- CaLaMg2Ge2 [P-3m1]: DFT (r2SCAN) density of states at the Fermi energy 0.33 per eV per atom
- Hf4In3 [P6/mmm]: DFT (r2SCAN) density of states at the Fermi energy 0.28 per eV per atom
- Mn4B3 [Pnma]: DFT (r2SCAN) density of states at the Fermi energy 0.42 per eV per atom
- Zr6Co2In [Immm]: DFT (r2SCAN) density of states at the Fermi energy 0.85 per eV per atom
- HfZr2Sb3 [Cmcm]: DFT (r2SCAN) density of states at the Fermi energy 0.63 per eV per atom
- Zr7PS12 [R-3]: DFT (r2SCAN) density of states at the Fermi energy 0.28 per eV per atom
- NpRu2Si2 [I4/mmm]: DFT (r2SCAN) density of states at the Fermi energy 0.50 per eV per atom
- LaCuAu4In2 [R-3m]: DFT (r2SCAN) density of states at the Fermi energy 0.35 per eV per atom